Formula  Symmetry  Method  Result
NbAs2  C2/m  PET-OMAD-S+D3(BJ) (machine-learned potential)  unit cell volume (12 atoms) 204.7 Å³
InScRb2Br6  Fm-3m, cubic  r2SCAN+rVV10  unit cell volume 1468 Å³; number of atoms in the cell 40; volume per atom 36.69 Å³
VCsS3  C222_1, orthorhombic  DFT-LDA  unit cell volume (Z = 4) 458.4 Å³
NbTiAlO6  P4_2nm, tetragonal  GGA-PBEsol  unit cell volume 185.1 Å³; number of formula units Z 2
ZnCu2Sr2O2S2  I4/mmm, tetragonal  SevenNet-0 (machine-learned potential)  unit cell volume 288.2 Å³; number of formula units Z 2
ZrO2  P4_2/nmc, tetragonal  r²SCAN  unit cell volume 67.80 Å³; number of atoms in the cell 6
Ta3Si  Pnma, orthorhombic  r²SCAN  unit cell volume (16 atoms) 268.0 Å³
Ag3K3SbAs  R3m, rhombohedral  r²SCAN  unit cell volume (hexagonal axes, 24 atoms) 705.7 Å³
SnZnH6  Imma, orthorhombic  GGA-PBE  unit cell volume 475.9 Å³; number of formula units Z 4; volume per atom 14.87 Å³
4H-PbI2  -  rVV10  unit cell volume 256.9 Å³; number of formula units Z 2; volume per atom 42.81 Å³
SrZnPd4  Cmmm  r²SCAN  unit cell volume (12 atoms) 218.7 Å³
Sc10CsTe12  P2/m, monoclinic  r²SCAN  unit cell volume (23 atoms) 697.8 Å³
TaSi3C2Ge2  Pm, monoclinic  GGA-PBE  unit cell volume 117.1 Å³; number of formula units Z 1; volume per atom 14.63 Å³
CrMoB2  Amm2  r²SCAN  unit cell volume (8 atoms) 74.72 Å³
Sr4K  R-3m, rhombohedral  PET-OMAD-S (machine-learned potential)  unit cell volume (hexagonal axes, Z = 3) 815.4 Å³; volume per atom 54.36 Å³
ZrSi  F-43m, cubic  WC  unit cell volume (8 atoms) 217.8 Å³; volume per atom 27.23 Å³
Pt2Ta  I4/mmm, tetragonal  PET-MAD-S 1.6 (machine-learned potential)  unit cell volume (Z = 2) 97.21 Å³
HfCo2Si2  I4/mmm, tetragonal  GGA-PBEsol  unit cell volume 129.6 Å³; number of atoms in the cell 10; volume per atom 12.96 Å³
CoRuMgSi  F-43m, cubic  r²SCAN  unit cell volume (16 atoms) 195.9 Å³
TiGaAuS4  P2_1/c, monoclinic  r2SCAN+rVV10  unit cell volume 1183 Å³; number of atoms in the cell 56; volume per atom 21.13 Å³
Mg2Ge2PAs3  C2, monoclinic  PET-OMat-S (machine-learned potential)  unit cell volume 396.4 Å³; number of formula units Z 2; volume per atom 24.78 Å³
In4Se3S3  Cm, monoclinic  rVV10  unit cell volume (20 atoms) 509.4 Å³; volume per atom 25.47 Å³
As2Te2O9  Cc, monoclinic  r²SCAN  unit cell volume 749.3 Å³; number of formula units Z 4; volume per atom 14.41 Å³
Co2FeSc  R-3m, rhombohedral  r²SCAN  unit cell volume (hexagonal axes) 489.2 Å³; number of formula units Z 9; volume per atom 13.59 Å³
CuLuSb2  P4/nmm, tetragonal  SG4  unit cell volume 168.8 Å³; number of formula units Z 2
scheelite ZrGeO4  -  r²SCAN  unit cell volume 252.0 Å³; number of formula units Z 4
Sc3SiTe2  C2/m  GGA-PBEsol  unit cell volume 550.5 Å³; number of atoms in the cell 24
W8SiC3  R-3m, rhombohedral  rMS-RPBEl  unit cell volume (hexagonal axes, 36 atoms) 478.7 Å³
NaPb  P4/mmm  r²SCAN  unit cell volume 55.76 Å³; number of atoms in the cell 2; volume per atom 27.88 Å³
Mg2TeS  Pnma  r²SCAN  unit cell volume 440.0 Å³; number of formula units Z 4
AlGa2PAs2  P3m1, trigonal  PET-OMAD-S (machine-learned potential)  unit cell volume (6 atoms) 131.4 Å³; volume per atom 21.90 Å³
CoNbGe  Pnma, orthorhombic  r²SCAN  unit cell volume (12 atoms) 167.2 Å³; volume per atom 13.93 Å³